{"formula": "D1a Ni4W", "xc": "r2SCAN", "unit cell volume (Z = 2) [Å³]": 113.6}
{"formula": "Al3CrO6", "sg": "R3", "xc": "PBE+U", "volume of the unit cell (hexagonal axes) [Å³]": 274.2, "number of formula units Z": 3}
{"formula": "NiK2Sr2O2S2", "sg": "I4/mmm", "xc": "PBEsol", "cell volume V (Z = 2) [Å³]": 341.9}
{"formula": "Al4GaP5", "sg": "R3m", "xc": "r2SCAN", "conventional cell volume (hexagonal axes) [Å³]": 615.0, "number of atoms in the cell": 30, "volume per atom [Å³]": 20.50}
{"formula": "Cr2Fe6CuTe6", "sg": "P-1", "xc": "r2SCAN", "cell volume (Z = 1) [Å³]": 307.5}
{"formula": "ThLiKTe3", "sg": "P21/m", "xc": "r²SCAN+rVV10", "volume of the conventional unit cell (Z = 2) [Å³]": 427.2}
{"formula": "W4S3Se5", "sg": "P3m1", "xc": "r²SCAN+D3(BJ)", "unit-cell volume [Å³]": 234.2, "number of formula units Z": 1}
{"formula": "copper magnesium tin sulfide (Cu2MgSnS4)", "sg": "I-4", "xc": "r2SCAN", "unit cell volume (16 atoms) [Å³]": 329.0}
{"formula": "VTaGe4", "sg": "P-1", "xc": "optB88-vdW", "unit cell volume (Z = 1) [Å³]": 97.56}
{"formula": "AlGa2P3", "sg": "C222", "xc": "PBE", "unit-cell volume (24 atoms) [Å³]": 500.5}
{"formula": "Tm6UO12", "sg": "R-3", "xc": "r2SCAN", "cell volume V (hexagonal axes, 57 atoms) [Å³]": 761.5}
{"formula": "ZrNBr", "sg": "Pmmn", "xc": "MACE-MPA-0+D3(BJ) (machine-learned potential)", "volume of the conventional unit cell (6 atoms) [Å³]": 126.7, "volume per atom [Å³]": 21.12}
{"formula": "BeMnGe", "sg": "P4/nmm", "xc": "r2SCAN", "cell volume V (6 atoms) [Å³]": 79.26}
{"formula": "Fe5Sn", "sg": "P2/m", "xc": "MACE-MPA-0 (machine-learned potential)", "unit cell volume [Å³]": 79.21, "number of formula units Z": 1}
{"formula": "AlInO3", "sg": "R3c", "xc": "LDA", "unit-cell volume (hexagonal axes, 30 atoms) [Å³]": 295.4}
{"formula": "MgV2Rh3", "sg": "P4/mmm", "xc": "r²SCAN+rVV10", "unit-cell volume (Z = 1) [Å³]": 83.07}